First-principles data

ScLaInSn in F-43m was studied in r2SCAN, where its cell volume (Z = 4) equals 430.4 Å³. diphosphorus trisulfide in P2_1/m, No. 11 was studied in r2SCAN+D4, where its cell volume (10 atoms) equals 202.6 Å³. Within r2SCAN, Cu3 Sn4 in C2/m, No. 12 is found to have a cell volume of 275.5 Å³ and a number of atoms in the cell of 14. trigonal Te in P3221 was studied in SCAN+rVV10, where its cell volume equals 98.23 Å³ and its number of atoms in the cell equals 3.